DFT results

1. Pd6PtAu (P4/mmm): r2SCAN meta-GGA E above hull 7 meV/atom, cohesive energy of the solid 4.25 eV/atom, DOS(EF) 1.26 per eV per atom, bare electronic specific heat coefficient γ 23.68 mJ/(mol K²), theoretical density 13.98 g cm⁻³, ΔEf with SOC -0.043 eV/atom
2. La2Pt2In (P4/mbm): r2SCAN meta-GGA E above hull 10 meV/atom, cohesive energy of the solid 5.49 eV/atom, DOS(EF) 0.64 per eV per atom, bare electronic specific heat coefficient γ 7.55 mJ/(mol K²), theoretical density 10.49 g cm⁻³, ΔEf with SOC -1.126 eV/atom
3. Ni2PdF8 (C2/m): r²SCAN+U vibrational contribution to the entropy at 50 K 15 J/(mol K), vibrational contribution to the entropy at 100 K 60 J/(mol K), vibrational contribution to the entropy at 200 K 160 J/(mol K), vibrational contribution to the entropy at 298 K 242 J/(mol K), vibrational contribution to the entropy at 600 K 414 J/(mol K), vibrational contribution to the entropy at 1000 K 549 J/(mol K)
4. YMg4Ag (Pmma): r2SCAN meta-GGA E above hull 23 meV/atom, cohesive energy of the solid 2.44 eV/atom, DOS(EF) 0.49 per eV per atom, bare electronic specific heat coefficient γ 6.84 mJ/(mol K²), theoretical density 3.50 g cm⁻³
5. Co4PtMn3 (R3m): PBEsol+DMFT Sommerfeld parameter γ 84.96 mJ/(mol K²)
6. Al2O3–HfO2–ZrO2 glass (21.2 mol% Al2O3, 42.4 mol% HfO2, 36.4 mol% ZrO2): r²SCAN+rVV10 (remark: a learned potential made the glass) vibrational contribution to the entropy at 300 K 2.10 k_B per atom, ZPVE 75.1 meV/atom
7. β-CuB4O7: r²SCAN+U, quasi-harmonic to first order, at constant pressure, with the electrons' part, if any heat capacity at constant pressure at 300 K (r2SCAN+U) 150 J/(mol K)
8. YMn2Al9 (P6/mmm): r2SCAN meta-GGA E above hull 125 meV/atom, cohesive energy of the solid 3.76 eV/atom, DOS(EF) 0.34 per eV per atom, bare electronic specific heat coefficient γ 9.6 mJ/(mol K²), theoretical density 3.74 g cm⁻³
9. Ta5Nb (Cmmm): r2SCAN meta-GGA E above hull 8 meV/atom, cohesive energy of the solid 7.70 eV/atom, DOS(EF) 1.27 per eV per atom, bare electronic specific heat coefficient γ 17.94 mJ/(mol K²), theoretical density 15.3 g cm⁻³, ΔEf with SOC -0.003 eV/atom
10. BaPtSi (P213): r2SCAN meta-GGA CV at 50 K 30.6 J/(mol K), CV at 100 K 50.1 J/(mol K), CV at 200 K 65.1 J/(mol K), CV at 298 K 69.9 J/(mol K), CV at 600 K 73.5 J/(mol K), CV at 1000 K 74.4 J/(mol K)
11. MgPdSn (Pnma): r2SCAN meta-GGA E above hull 88 meV/atom, cohesive energy of the solid 3.49 eV/atom, DOS(EF) 0.28 per eV per atom, bare electronic specific heat coefficient γ 1.98 mJ/(mol K²), theoretical density 6.85 g cm⁻³, ΔEf with SOC -0.459 eV/atom
12. Lu3MoO (R-3c): PBEsol+DMFT Sommerfeld parameter γ 6.485 mJ/(mol K²)
13. ordered Hf0.5Ti1.5Bi (C2/m): r2SCAN meta-GGA E above hull 103 meV/atom, cohesive energy of the solid 4.30 eV/atom, DOS(EF) 0.52 per eV per atom, bare electronic specific heat coefficient γ 3.66 mJ/(mol K²), theoretical density 8.79 g cm⁻³, ΔEf with SOC -0.109 eV/atom
14. Laves phase Ti2Ni3Si: PET-OMat, by thermodynamic integration melting temperature Tm calculated with a foundation potential 1334 K, melting enthalpy ΔHm from a foundation-model potential 107.4 kJ/mol, volume change on fusion calculated with a universal interatomic potential 4.0 %
15. NiPd2Sb4 (C2/m): r2SCAN meta-GGA E above hull 35 meV/atom, cohesive energy of the solid 3.60 eV/atom, DOS(EF) 0.41 per eV per atom, bare electronic specific heat coefficient γ 6.72 mJ/(mol K²), theoretical density 8.61 g cm⁻³, ΔEf with SOC -0.303 eV/atom
16. TiTaSi (Fmmm): a learned potential, harmonic, on a structure that the potential relaxed and DFT didn't ω_upper/ω_lower of the lowest phonon gap (MLIP, 1 if none) 1.08, zero-point energy from a machine-learned potential 45.2 meV/atom, MLIP vibrational entropy S_vib at 298 K 76.5 J/(mol K)